Simulation summary

## tetragonal SrEuNiO2Br2 in I4mm
r2SCAN+U results
bulk modulus: 39 GPa